1. Ge2SSe2Te (P3m1): DFT-LDA cell volume (6 atoms) 128.6 Å³, volume per atom 21.43 Å³
2. VSn2Se6 (P-31m): r2SCAN+D3(BJ) cell volume (9 atoms) 219.4 Å³, volume per atom 24.38 Å³
3. AlK3S3 (C2/m, monoclinic): r²SCAN cell volume (Z = 4) 798.3 Å³
4. LuNbO4 (P21): GGA-PBEsol cell volume 138.1 Å³, number of atoms in the cell 12
5. dilithium peroxide (P-6m2, hexagonal): HSE cell volume 32.84 Å³, number of atoms in the cell 4
6. PdNiGe2 (P4mm): MACE-MPA-0 (machine-learned potential) cell volume 59.04 Å³, number of formula units Z 1
7. hexagonal diamond elemental silicon (P63/mmc, hexagonal): SCAN cell volume (4 atoms) 80.24 Å³, volume per atom 20.06 Å³
8. AgPtMg4Ge2 (P-6m2, hexagonal): HSE cell volume (8 atoms) 148.6 Å³, volume per atom 18.58 Å³
9. ZnCu2Sc (P63/mmc, hexagonal): r²SCAN cell volume 120.4 Å³, number of atoms in the cell 8
10. zirconium monotelluride (P-3m1, trigonal): r²SCAN cell volume (Z = 6) 315.0 Å³
11. HfGaAuO3 (Pbca, orthorhombic): r²SCAN cell volume 609.6 Å³, number of atoms in the cell 48, volume per atom 12.70 Å³
12. La2SrSe4 (I-42d, tetragonal): HSE cell volume (28 atoms) 762.2 Å³
13. NiCe2Ge3 (P6/mmm, hexagonal): r²SCAN cell volume 255.5 Å³, number of atoms in the cell 12
14. Ga5P4As (R3m, rhombohedral): MS0 cell volume (hexagonal axes) 622.7 Å³, number of formula units Z 3, volume per atom 20.76 Å³
15. W5MoNb2Ta4 (I4mm, tetragonal): GGA-PBEsol cell volume (Z = 2) 395.1 Å³, volume per atom 16.46 Å³
16. scheelite-type lutetium orthoarsenate: HSE cell volume (24 atoms) 270.2 Å³